compound & space group & functional & directionally averaged hole effective mass (harmonic mean) [m_0] \\
\hline
LiHfNO & P$\bar{6}$m2, no. 187 & TASK & 1.211 \\
sodium lithium yttrium arsenide (NaLi$_2$YAs$_2$) & P$\bar{3}$m1, no. 164 & r2SCAN meta-GGA & 0.276 \\